Simulation summary

According to r2SCAN+rVV10, Br3EuSbYb2 in P4/mmm has a states at the Fermi level of 0.093 per eV per atom.

At the r²SCAN level, the Sr-Ag-Ga-Sn compound SrAgGaSn2 in I-4m2 shows a states at the Fermi level of 0.24 per eV per atom.